| Formula | Symmetry | Theory | Elastic shear modulus [GPa] | Modulus of elasticity in tension [GPa] | Poisson ratio | Density [g/cm³] | B [GPa] | Universal anisotropy index A^U |
|---|---|---|---|---|---|---|---|---|
| BaMo2O16P4 | P21/c, monoclinic | r²SCAN+U | 40.6 | 102 | 0.26 | 3.84 | 61.4 | 1.4 |